Crystal	Space group	Method	Remark	Magnetic moment per formula unit [μB]
CrF3	R-3c	r²SCAN+U	-	0.00
FeCo3	Cmmm	DFT-PBEsol	another spin order may be lower	7.24